crystal	space group	functional	remark	result
spinel Rh2MgO4	Fd-3m	r2SCAN+U	-	total magnetization 0.00 μB per formula unit
Y2AlO4I	Pbcm	r2SCAN+rVV10	-	total spin moment 0.00 μB per formula unit
GaMn2Si	Cmmm	r2SCAN-L	another spin order may be lower	magnetic moment 4.18 μB per formula unit
IrNb	Pmma	r2SCAN	-	net moment 0.00 μB/formula unit
VF4	C2/c	r2SCAN+U+rVV10	-	total magnetic moment 1.0 μB per formula unit
PuK5F9	Cmc21	r2SCAN+U	-	magnetic moment per formula unit 4.00 μB
CrLaAs2	R-3m	HSEsol	other calculations of this phase find no net moment	total magnetic moment per formula unit 2.95 μ_B
SnAlCaH	P3m1	r2SCAN+rVV10	-	magnetic moment 0.00 μB/formula unit
NpI2F	R3m	r2SCAN+rVV10	-	net moment per formula unit 0.00 μB
ReW5VTa	R3m	r2SCAN	-	magnetic moment 0.00 μB per formula unit
Sc2SF2	P-3m1	PBEsol	-	total magnetic moment 0.00 μB/formula unit
Sn2Fe4TaTi	P4/mmm	r2SCAN	-	magnetic moment per formula unit 0.00 μB
SnPbBaF6	P4/nmm	r2SCAN+rVV10	-	total spin moment 0.00 μB per formula unit
Ni5CoGe3	Amm2	r2SCAN	another spin order may be lower	net moment 1.04 μB/formula unit
HfCl	P4/nmm	r2SCAN+D4	-	total magnetic moment per formula unit 0.00 μ_B
AlBi2S4I	C2/m	optB86b-vdW	-	net moment per formula unit 0.00 μB